Calculated properties

Task: estimate the r2SCAN meta-GGA result for K2Na2ThO4 (C2/m, No. 12).
Answer: EFG tensor eigenvalue V_zz for K 3.80 ×10²¹ V/m², EFG asymmetry parameter η at the K site 0.42, absolute value of the nuclear quadrupole coupling constant of potassium 5.54 MHz, highest ν_NQR(K) 2.85 MHz, EFG tensor eigenvalue V_zz for Na -1.65 ×10²¹ V/m² and EFG asymmetry parameter η at the Na site 0.95

Q: What does r2SCAN meta-GGA give for AgGa9Al2 (C2/m, No. 12)?
A: The EFG tensor eigenvalue V_zz for Ag is -5.86 ×10²¹ V/m², the EFG asymmetry parameter η at the Ag site is 0.13, the EFG tensor eigenvalue V_zz for Al is -2.49 ×10²¹ V/m², the EFG asymmetry parameter η at the Al site is 0.18, the absolute value of the nuclear quadrupole coupling constant of aluminum is 8.82 MHz and the highest ν_NQR(Al) is 2.63 MHz.

Task: estimate the r2SCAN meta-GGA result for La12Ni5Zn (Immm, No. 71).
Answer: EFG tensor eigenvalue V_zz for Zn -1.70 ×10²¹ V/m², EFG asymmetry parameter η at the Zn site 0.12, absolute value of the nuclear quadrupole coupling constant of zinc 5.02 MHz and highest ν_NQR(Zn) 1.50 MHz

Q: What does r2SCAN meta-GGA give for CaNiZnSi2 (I-4m2)?
A: The EFG tensor eigenvalue V_zz for Ca is 0.41 ×10²¹ V/m², the EFG asymmetry parameter η at the Ca site is 0.00, the absolute value of the nuclear quadrupole coupling constant of calcium is 0.408 MHz, the highest ν_NQR(Ca) is 0.088 MHz, the EFG tensor eigenvalue V_zz for Ni is 0.46 ×10²¹ V/m² and the EFG asymmetry parameter η at the Ni site is 0.00.

Task: estimate the r2SCAN+rVV10 result for Ag2SbTe2 (P-1, No. 2).
Answer: EFG tensor eigenvalue V_zz for Sb -23.5 ×10²¹ V/m², EFG asymmetry parameter η at the Sb site 0.50, absolute value of the nuclear quadrupole coupling constant of antimony 309 MHz and highest ν_NQR(Sb) 88.7 MHz

Task: estimate the r2SCAN meta-GGA result for SrYCu10 (Pmmm, No. 47).
Answer: EFG tensor eigenvalue V_zz for Sr 6.96 ×10²¹ V/m², EFG asymmetry parameter η at the Sr site 0.11, absolute value of the nuclear quadrupole coupling constant of strontium 51.3 MHz, highest ν_NQR(Sr) 8.54 MHz, EFG tensor eigenvalue V_zz for Y 6.78 ×10²¹ V/m² and EFG asymmetry parameter η at the Y site 0.24

Q: What does r2SCAN meta-GGA give for Ag6InGa (R-3, No. 148)?
A: The EFG tensor eigenvalue V_zz for Ga is 8.46 ×10²¹ V/m², the EFG asymmetry parameter η at the Ga site is 0.01, the absolute value of the nuclear quadrupole coupling constant of gallium is 35.0 MHz and the highest ν_NQR(Ga) is 17.5 MHz.

Task: estimate the r2SCAN meta-GGA result for NaCaPS4 (P21/m, No. 11).
Answer: EFG tensor eigenvalue V_zz for Na 0.50 ×10²¹ V/m², EFG asymmetry parameter η at the Na site 0.15, absolute value of the nuclear quadrupole coupling constant of sodium 1.25 MHz, highest ν_NQR(Na) 0.629 MHz, EFG tensor eigenvalue V_zz for Ca 1.74 ×10²¹ V/m² and EFG asymmetry parameter η at the Ca site 0.76

Q: What does r2SCAN meta-GGA give for MnPt3Sb8 (R-3, No. 148)?
A: The EFG tensor eigenvalue V_zz for Mn is 0.94 ×10²¹ V/m², the EFG asymmetry parameter η at the Mn site is 0.00, the absolute value of the nuclear quadrupole coupling constant of manganese is 7.48 MHz and the highest ν_NQR(Mn) is 2.24 MHz.

Task: estimate the r2SCAN meta-GGA result for PdCuSn2 (P-3m1, No. 164).
Answer: EFG tensor eigenvalue V_zz for Pd -6.79 ×10²¹ V/m², EFG asymmetry parameter η at the Pd site 0.00, absolute value of the nuclear quadrupole coupling constant of palladium 108 MHz, highest ν_NQR(Pd) 32.5 MHz, EFG tensor eigenvalue V_zz for Cu -4.84 ×10²¹ V/m² and EFG asymmetry parameter η at the Cu site 0.00

Task: estimate the r2SCAN+rVV10 result for C8HKN4O2 (P21/c, No. 14).
Answer: EFG tensor eigenvalue V_zz for K 0.33 ×10²¹ V/m², EFG asymmetry parameter η at the K site 0.82, absolute value of the nuclear quadrupole coupling constant of potassium 0.475 MHz, highest ν_NQR(K) 0.263 MHz, EFG tensor eigenvalue V_zz for H 3.29 ×10²¹ V/m² and EFG asymmetry parameter η at the H site 0.13

Task: estimate the r2SCAN meta-GGA result for Gd4PdCd (F-43m, No. 216).
Answer: EFG tensor eigenvalue V_zz for Pd 13.8 ×10²¹ V/m², EFG asymmetry parameter η at the Pd site 0.48, absolute value of the nuclear quadrupole coupling constant of palladium 220 MHz, highest ν_NQR(Pd) 63.3 MHz, EFG tensor eigenvalue V_zz for Cd 3.09 ×10²¹ V/m² and EFG asymmetry parameter η at the Cd site 0.72